DFT results

| Crystal | Symmetry | Method | Remark | Magnetic moment per formula unit [μB] |
|---|---|---|---|---|
| MnFe₃Co₂SnSi | P4̄m2 | HSE03 | another spin order may be lower | 12.71 |
| Cs₂VCl₅Br | I4mm | GGA-PBEsol | another spin order may be lower | 1.00 |
| CuZrTe₂ | P3m1 | r²SCAN+rVV10 | - | 0.73 |
| MnBeB₃ | P2/m | GGA-PBEsol | - | 0.00 |
| Hf₂B₃Cl | P3̄m1 | r²SCAN+rVV10 | - | 0.00 |
| TiCo₂Al | P4/mmm | GGA-PBE | another spin order may be lower | 0.79 |
| Cu4O | Cmme | r²SCAN | - | 0.00 |
| ScCuPb | P6₃mc | r²SCAN | - | 0.00 |